DFT results

Task: estimate the r²SCAN+U result for La4NiAl3O12 (#139).
Answer: conduction-band effective mass 5.60 m₀

Task: estimate the r2SCAN result for LiRaCuF6 (#149).
Answer: conduction-band effective mass 33.00 m₀

Task: estimate the r²SCAN+rVV10 result for AgTcCl4 (#2).
Answer: conduction-band effective mass 13.00 m₀

Task: estimate the r2SCAN result for Ce4ZrO10 (R-3m).
Answer: conduction-band effective mass 17.00 m₀

Q: What does PBEsol give for K2TeBr4I2 (#12) ((010)-plane biaxial strain: -3%, cell clamped out of plane)?
A: The conduction-band effective mass is 0.44 m₀.

Q: What does r²SCAN+U give for Li3Mg2UO6 (#12)?
A: The conduction-band effective mass is 12.00 m₀.

Q: What does r²SCAN+U give for Li2Mn(AsO4)(CO3) (#11)?
A: The conduction-band effective mass is 1.50 m₀.

Task: estimate the PBEsol result for Sr2Ca2Bi2Se (#139).
Answer: conduction-band effective mass 0.05 m₀

Q: What does r²SCAN+rVV10 give for WS8Cl6 (#2)?
A: The conduction-band effective mass is 13.00 m₀.

Q: What does r2SCAN give for PtN2 (#205) (ε_biax = -1% in the (111) plane)?
A: The conduction-band effective mass is 0.60 m₀.

Q: What does r2SCAN give for Mg2CdZnTe4 (Cm) (-1% uniaxial strain along [001])?
A: The conduction-band effective mass is 0.17 m₀.

Task: estimate the r²SCAN+rVV10 result for BiCu2AlSe4 (I-42m).
Answer: conduction-band effective mass 0.67 m₀

Task: estimate the r2SCAN result for SrIn2SnO6 (#148).
Answer: conduction-band effective mass 0.34 m₀

Q: What does PBEsol give for Al4SnGeTe2 (#82) (uniaxial strain ∥ [110]: -1.2%)?
A: The conduction-band effective mass is 0.16 m₀.

Task: estimate the r²SCAN+rVV10 result for CaIn2SnBr6 (#146).
Answer: conduction-band effective mass 1.30 m₀

Q: What does AM05 give for AgHg2ScSe3S (Cm)?
A: The conduction-band effective mass is 0.21 m₀.